Calculated properties

crystal; symmetry; case; functional; remark; result
LaNiP; P6_3/mmc; -; r²SCAN; -; "reflectivity for light of wavelength 450 nm 40 %; reflectivity for light of wavelength 550 nm 42 %; reflectivity for light of wavelength 633 nm 42 %; reflectivity for light of wavelength 650 nm 42 %"
RbCo2As2; I4/mmm; -; r²SCAN; -; "ω_p 3.09 eV; v_F,rms 4.58 ×10⁵ m/s; electrical resistivity times electron MFP 24.3 ×10⁻¹⁶ Ω m²; min. plasma freq. 1.30 eV; max. plasma freq. 3.66 eV; ρλ product along the best axis 17.2 ×10⁻¹⁶ Ω m²"
BeB2C2; Pmmn; -; r²SCAN; -; valence-band separation E_v1 − E_v2 0.00 eV
Zr2RuSi2; Immm; +0.5% uniaxial strain along [001]; PET-OMat-S (machine-learned potential); without LO-TO splitting; top zone-centre optical mode 423 cm⁻¹
ZnSc2O4; Fd-3m; electrons; HSE06 + spin-orbit coupling; -; "Seebeck coefficient α for a doping density of 1e+18/cm³ at 900 K -539 uV/K; Seebeck coefficient α for a doping density of 1e+19/cm³ at 900 K -343 uV/K; Seebeck coefficient α for a doping density of 1e+20/cm³ at 900 K -161 uV/K"
Sc4C5; Pbam; -; r²SCAN; -; "volume-specific absorption cross-section σ_abs/V of a small sphere in H₂O (400–700 nm) 19 μm²/μm³; volume-specific absorption cross-section σ_abs/V of a small sphere in H₂O (700–1350 nm) 11 μm²/μm³"
EuGa2; P6/mmm; -; r²SCAN; -; "elastic constant C11 136 GPa; elastic constant C12 31.7 GPa; elastic constant C13 23.1 GPa; elastic constant C33 66.7 GPa; elastic constant C44 37.9 GPa"
NbAu3; P4/nmm; on the lattice of VAu3; GGA-PBEsol; -; lowest optical-branch frequency at the BZ center (negative for an imaginary mode) -203.2 cm⁻¹
full-Heusler YPd2Bi; -; -; r²SCAN; -; "interband imaginary permittivity ε″ at 0.5 eV 32; interband imaginary permittivity ε″ at 0.75 eV 34; interband imaginary permittivity ε″ at 1 eV 28; interband imaginary permittivity ε″ at 1.25 eV 25; interband imaginary permittivity ε″ at 1.5 eV 35; interband imaginary permittivity ε″ at 2 eV 15"
BaAg4Al; P-6m2; -; r²SCAN; -; bulk resistivity times mean free path along the axis where the product is largest 22.9 ×10⁻¹⁶ Ω m²
Zr2GaTe; Cmcm; -; r²SCAN+rVV10; -; "interband imaginary permittivity ε″ at 3 eV 12; interband imaginary permittivity ε″ at 5 eV 9.1"
Nb3S4; P6_3/m; at 600 K; r²SCAN; "metallic, and in good metals electrons carry most of the heat; by r2SCAN, their part is 1.9 W/(m K) at 300 K; the lattice part leaves out scattering by electrons, so may be too high"; "lattice thermal conductivity along the a axis 2.6 W/(m K); b-direction phonon thermal conductivity k_ph 2.6 W/(m K); κ_lat (c axis) 6.6 W/(m K)"